Calculated properties

Within r2SCAN shifted to the HSE06 gap, Ca3BCNBr2 (No. 62) is found to have a refractive index at 589 nm (along a) of 2.10, a refractive index at 589 nm (along b) of 2.06 and a refractive index at 589 nm (along c) of 2.30.
Within r2SCAN+U+rVV10 shifted to the HSE06 gap, NaLiCoBr4 (I-4) is found to have a refractive index at 589 nm (across c) of 1.77 and a refractive index at 589 nm (along c) of 1.71.